* Nb$_6$RhPd in #200, (111)-oriented surface: the study of adsorption in HSE06+D4 (starting from r2SCAN's structures) energy of adsorption of CO from the D4-corrected HSE06 hybrid functional -3.31 eV